DFT results

According to WC, CuAl3 (Cmmm, orthorhombic) has a cell volume (Z = 2) of 117.4 Å³.

According to GGA-PBEsol, Zn3F7 (Cmmm, orthorhombic) has a cell volume (20 atoms) of 273.6 Å³.

At the HSE level, VPbO2 (R-3m, rhombohedral) shows a cell volume (hexagonal axes) of 173.0 Å³, a number of atoms in the cell of 12 and a volume per atom of 14.41 Å³.

According to PET-OMat-S (machine-learned potential), Ag3PO4 (C2/c) has a cell volume of 462.9 Å³ and a number of atoms in the cell of 32.

According to SevenNet-0 (machine-learned potential), Cu4MnHgGe2Te8 (Amm2) has a cell volume (Z = 2) of 925.3 Å³ and a volume per atom of 28.91 Å³.

According to rev-vdW-DF2, vanadium oxymonochloride (Pmmn, orthorhombic) has a cell volume of 97.11 Å³, a number of atoms in the cell of 6 and a volume per atom of 16.18 Å³.

According to revTPSS, Ga3NAs2 (P3m1, trigonal) has a cell volume (6 atoms) of 113.1 Å³.

According to r²SCAN, YScAu6 (C2/m, monoclinic) has a cell volume of 303.2 Å³ and a number of formula units Z of 2.

At the GGA-PBEsol level, VCl3 (R-3) shows a cell volume (hexagonal axes, 24 atoms) of 553.0 Å³ and a volume per atom of 23.04 Å³.

At the r²SCAN level, LaAu2ZnAl2 (P-3m1, trigonal) shows a cell volume of 120.9 Å³ and a number of formula units Z of 1.

According to HSE, Pb2Ti2O5 (P4/mmm, tetragonal) has a cell volume (9 atoms) of 125.1 Å³.

According to HSE, BaPtAlIn (Cm, monoclinic) has a cell volume of 215.4 Å³ and a number of atoms in the cell of 8.

At the GGA-PBEsol level, Mg2AuInS4 (Fmm2) shows a cell volume of 734.8 Å³ and a number of atoms in the cell of 32.

According to GGA-PBEsol, ZrCo5 (F-43m) has a cell volume of 290.9 Å³ and a number of formula units Z of 4.

According to PBE+U, NaNiGe2O6 (C2/c, monoclinic) has a cell volume (Z = 4) of 481.6 Å³.

At the DFT-LDA level, KNaS (P4/nmm) shows a cell volume of 157.0 Å³, a number of atoms in the cell of 6 and a volume per atom of 26.17 Å³.